1. rhombohedral CdIn4P4S (R3m): WC volume of the unit cell (hexagonal axes, 30 atoms) 773.4 Å³
2. Hg2Mg2S3Se (P3m1): PET-OMAD-S (machine-learned potential) unit cell volume 198.0 Å³, number of formula units Z 1, volume per atom 24.75 Å³
3. zinc-blende indium nitride: LDA unit-cell volume (Z = 4) 120.0 Å³
4. monoclinic niobium zinc iodide (NbZnI4) (C2/m): r2SCAN+rVV10 cell volume V 379.0 Å³, number of atoms in the cell 12, volume per atom 31.58 Å³
5. rhombohedral BaSrI2Cl2 (R3m): SevenNet-l3i5 (machine-learned potential) unit cell volume (hexagonal axes) 716.3 Å³, number of formula units Z 3, volume per atom 39.79 Å³
6. hexagonal titanium niobium aluminum carbide (TiNbAlC) (P-6m2): rev-vdW-DF2 unit cell volume 113.2 Å³, number of formula units Z 2, volume per atom 14.14 Å³
7. monoclinic MgBe4Ga2Si2N8 (P2/c): r2SCAN unit cell volume 318.9 Å³, number of formula units Z 2
8. tetragonal thallium lutetium vanadium oxide (TlLu3V4O16) (P-4m2): r2SCAN volume of the conventional unit cell (24 atoms) 308.9 Å³
9. cubic magnesium zinc titanium telluride (Mg24Zn7TiTe32) (P-43m): r2SCAN+rVV10 unit-cell volume (64 atoms) 2063 Å³
10. rhombohedral cobalt platinum nickel silicide (CoPt2NiSi2) (R3m): PET-OMat-S (machine-learned potential) cell volume (hexagonal axes, Z = 3) 249.7 Å³, volume per atom 13.87 Å³
11. Mn2FeCo (Imm2): r2SCAN (remark: doubtful) unit-cell volume 104.1 Å³, number of formula units Z 2, volume per atom 13.01 Å³
12. cubic silver cobalt phosphide (AgCoP) (F-43m): PBEsol cell volume 169.9 Å³, number of atoms in the cell 12, volume per atom 14.15 Å³
13. Sc2RuPd (P4/mmm): AM05 volume of the conventional unit cell 66.30 Å³, number of atoms in the cell 4
14. monoclinic GaAl2AsSb2 (Cm): MACE-MPA-0 (machine-learned potential) volume of the conventional unit cell 330.0 Å³, number of atoms in the cell 12
15. monoclinic SbTeSe4 (C2/c): r2SCAN+D3(BJ) unit cell volume 1289 Å³, number of atoms in the cell 48, volume per atom 26.86 Å³
16. D022 HfAl3 (I4/mmm): PBE cell volume 138.7 Å³, number of atoms in the cell 8
17. monoclinic manganese nickel oxide (MnNiO2) (P2/m): PBE volume of the conventional unit cell (Z = 1) 40.14 Å³, volume per atom 10.03 Å³
18. tetragonal Ag3(SO4)4 (I-42d): r2SCAN unit cell volume (92 atoms) 1159 Å³
19. Ru2Pt (I4/mmm): PET-OMat-S (machine-learned potential) unit cell volume (Z = 2) 86.39 Å³
20. monoclinic intermetallic Sr2In3Sn (Cm): PET-OMAD-S (machine-learned potential) conventional cell volume 349.6 Å³, number of atoms in the cell 12
21. tetragonal intermetallic La2ZnIn (P4/mmm): r2SCAN unit cell volume 114.8 Å³, number of formula units Z 1
22. Li2NiMnO4 (I-4m2): r2SCAN+U conventional cell volume (16 atoms) 135.4 Å³, volume per atom 8.460 Å³
23. tetragonal strontium tantalum ruthenium silicide (SrTaRu2Si2) (P4mm): PBE unit cell volume (Z = 1) 121.0 Å³, volume per atom 20.16 Å³
24. monoclinic strontium gallium bromide (Sr2GaBr) (P21/m): r2SCAN+rVV10 unit cell volume (Z = 2) 251.8 Å³, volume per atom 31.47 Å³